First-principles data

HfMnAu<sub>4</sub> in C2/m; r2SCAN + SOC; magnetic anisotropy constant 0.17 MJ/m³; magnetic anisotropy energy 0.11 meV per magnetic atom; magnetic anisotropy field 0.89 T; magnetic hardness parameter 0.95; bound on the energy product 47 kJ/m³; spin magnetisation 0.49 T
Zr<sub>2</sub>Pd<sub>2</sub>InSb in I-42d; r2SCAN; bulk modulus 126 GPa
Sc<sub>3</sub>AuGe<sub>3</sub> in C2/m; r2SCAN; absorption of a small sphere in water (400 to 700 nm) 13 μm²/μm³; absorption of a small sphere in water (700 to 1350 nm) 6.3 μm²/μm³
Sc<sub>2</sub>MgPt<sub>4</sub>Ga in R-3m; r2SCAN; volume 16 Å³ per atom
MgP2 in P43212; r2SCAN + SOC; undoped conductivity over relaxation time (a, 900 K) 0.00043 ×10¹⁸ per Ω m s; undoped conductivity over relaxation time (c, 900 K) 0.00036 ×10¹⁸ per Ω m s
Ti<sub>5</sub>MoZn<sub>4</sub> in P4/mmm; r2SCAN; nearest neighbours (Ti–Mo) 2.69 Å; nearest neighbours (Ti–Zn) 2.72 Å
CoVWN4 in Imm2; r2SCAN; net moment 0.3 μB per atom
ordered Ga<sub>0.5</sub>Al<sub>0.5</sub>N in Pmmn, -3% biaxial (100) strain at constant perpendicular cell length; HSE06; computed smallest direct gap 4.038 eV
ordered Ta<sub>0.75</sub>Nb<sub>0.25</sub>Co<sub>2</sub> in P-4m2, Mo substituting for Ta (Mo<sub>Ta</sub>) (next to 12 Co and 4 Ta), site fraction 1/6; PBEsol; density of states within about 0.4 eV of the Fermi level 1.484 states/eV per atom; net spin moment of the cell 0.000 μB; largest spin moment on one atom 0.000 μB
monoclinic Y<sub>2</sub>O<sub>3</sub> in C2/m, H in an interstitial position (H<sub>i</sub>); HSE06; transition level above valence band (+1/-1) 3.53 eV; transition level below conduction band (+1/-1) 2.08 eV
YCu<sub>4</sub>Si<sub>2</sub> in P4<sub>2</sub>/mnm; r2SCAN, with independent particles; film's extinction coefficient k at 365 nm 2.29; film's refractive index n at 365 nm 2.30
CaLaPtCu in F-43m; r2SCAN; plasma frequency 4.69 eV; rms Fermi velocity 5.44 ×10⁵ m/s; resistivity times mean free path 12.6 ×10⁻¹⁶ Ω m²
PrBi<sub>2</sub>O<sub>4</sub>Br in P4/mmm; r2SCAN + SOC; undoped Seebeck coefficient (a, 900 K) -549 μV/K; undoped Seebeck coefficient (c, 900 K) -248 μV/K
Cu<sub>2</sub>HgSnSe<sub>4</sub> in Pmn2<sub>1</sub>; r2SCAN+rVV10; rms displacement at 298 K (Sn, a) 0.113 Å; rms displacement at 298 K (Sn, b) 0.112 Å; rms displacement at 298 K (Sn, c) 0.106 Å; rms displacement at 298 K (Se, a) 0.119 Å; rms displacement at 298 K (Se, b) 0.121 Å; rms displacement at 298 K (Se, c) 0.113 Å
(100)-oriented Na<sub>2</sub>Mn(NH<sub>2</sub>)<sub>4</sub> surface in P2<sub>1</sub>/c, top layer 2 H, then half a plane of H, half a plane of N, N, half a plane of H and NaMn, from the bulk band edges; HSE06; surface electron affinity 1.8 eV
Ta<sub>4</sub>Nb<sub>5</sub> in P-3m1; PBEsol (remark: without LO-TO splitting); top optical phonon 202 cm⁻¹
SnIBr<sub>2</sub> in C2/m, (001) biaxial strain, ε = -1%; HSE06+D3; computed smallest direct gap 3.073 eV
Ta<sub>4</sub>C<sub>3</sub>N in Pm-3m; r2SCAN; interband ε2 (0.5 eV) 64; interband ε2 (0.75 eV) 25; interband ε2 (1 eV) 19; interband ε2 (1.25 eV) 18; interband ε2 (1.5 eV) 21; interband ε2 (2 eV) 6.6
K5NbO5 in Pbcm; r2SCAN; energy of formation -2.1 eV per atom
Zr<sub>2</sub>Nb<sub>2</sub>CN in P4mm, vanadium substituting for Nb (next to 4 C and 1 N), site fraction 1/8; HSE06; density of states within about 0.4 eV of the Fermi level 0.437 states/eV per atom
Ag<sub>2</sub>Ga<sub>3</sub>Sn in Cmcm; r2SCAN; colour CIELAB (L*) 92; colour CIELAB (a*) 0.00; colour CIELAB (b*) 1; colour CIELAB (C*) 2
TlThF5 in P21/c; r2SCAN; energy of formation -3.8 eV per atom
CsRb<sub>2</sub>As<sub>2</sub> in C2/m; r2SCAN+rVV10; volume 37 Å³ per atom
Y<sub>4</sub>PtZn<sub>3</sub> in P4/mmm; r2SCAN; mean Bader basin volume (Y) 16.7 Å³; mean Bader basin volume (Pt) 30.0 Å³; mean Bader basin volume (Zn) 26.9 Å³